First-principles data

Q: What does r²SCAN give for EuGe (europium germanide) [No. 63]?
A: The resistivity times mean free path along worst axis is 37.2 ×10⁻¹⁶ Ω m² and the spin polarisation of current is 18 %.

Q: What does r²SCAN give for Sc4AuZnC2 (scandium gold zinc carbide) [No. 187]?
A: The resistivity times mean free path along worst axis is 64.5 ×10⁻¹⁶ Ω m² and the spin polarisation of current is -24 %.

Q: What does r²SCAN give for Mg5Ga2 [C2/c]?
A: The resistivity times mean free path along worst axis is 31.4 ×10⁻¹⁶ Ω m².

Task: estimate the r²SCAN result for Sr2Zn15Al2 intermetallic [No. 166].
Answer: resistivity times mean free path along worst axis 22.8 ×10⁻¹⁶ Ω m²

Q: What does r²SCAN give for BaTa5O8 (barium tantalum oxide) [No. 83]?
A: The resistivity times mean free path along worst axis is 47.1 ×10⁻¹⁶ Ω m².

Task: estimate the r²SCAN result for Mg3PtAu2Ga3 intermetallic [No. 189].
Answer: resistivity times mean free path along worst axis 14.3 ×10⁻¹⁶ Ω m²

Task: estimate the r²SCAN+rVV10 result for La6GeTe5 [No. 12].
Answer: resistivity times mean free path along worst axis 24.3 ×10⁻¹⁶ Ω m²

Q: What does r²SCAN give for CaNiGa3 [I4mm]?
A: The resistivity times mean free path along worst axis is 12.2 ×10⁻¹⁶ Ω m².

Q: What does r²SCAN give for Zr3Co3Ga intermetallic [No. 63]?
A: The resistivity times mean free path along worst axis is 26.0 ×10⁻¹⁶ Ω m².

Task: estimate the r²SCAN result for Tb2AuAl6Si4 [R-3m].
Answer: resistivity times mean free path along worst axis 197 ×10⁻¹⁶ Ω m²

Task: estimate the r²SCAN result for ScZrNiCu intermetallic [No. 38].
Answer: resistivity times mean free path along worst axis 19.1 ×10⁻¹⁶ Ω m²

Task: estimate the r²SCAN result for HfZr4TiSi4 (hafnium zirconium titanium silicide) [No. 83].
Answer: resistivity times mean free path along worst axis 26.6 ×10⁻¹⁶ Ω m²

Q: What does r²SCAN give for Ca2AuZn2 intermetallic [No. 12]?
A: The resistivity times mean free path along worst axis is 33.1 ×10⁻¹⁶ Ω m².

Task: estimate the r²SCAN result for VNi9Al2 [P4/mmm].
Answer: resistivity times mean free path along worst axis 33.5 ×10⁻¹⁶ Ω m² and spin polarisation of current 1 %

Task: estimate the r²SCAN result for Mg4Ir intermetallic [No. 87].
Answer: resistivity times mean free path along worst axis 15.9 ×10⁻¹⁶ Ω m²

Q: What does r²SCAN give for Ti5CO2N2 [No. 166]?
A: The resistivity times mean free path along worst axis is 21.5 ×10⁻¹⁶ Ω m².